Computed values

1. IrLi3NiO5 [P-1, #2]: PBE+U volume of the unit cell 186.8 Å³, number of formula units Z 2
2. Ag2MoO4 [Fd-3m]: HSEsol volume of the unit cell (56 atoms) 786.8 Å³
3. Ta2W2Ti [C2/m]: PET-MAD-S 1.6 (machine-learned potential) volume of the unit cell (10 atoms) 169.0 Å³
4. ZnVF5 [C2/c]: r²SCAN volume of the unit cell (28 atoms) 349.6 Å³, volume per atom 12.49 Å³